Simulation summary

Q: What does r²SCAN give for TaNb (P21/m)?
A: The EFG Vzz (Ta) is 3.74 ×10²¹ V/m², the tantalum electric field gradient (EFG) asymmetry parameter is 0.59, the Ta quadrupolar coupling constant CQ (absolute value) is 286 MHz, the highest Ta NQR frequency is 59.2 MHz, the EFG Vzz (Nb) is -1.26 ×10²¹ V/m² and the niobium electric field gradient (EFG) asymmetry parameter is 0.22.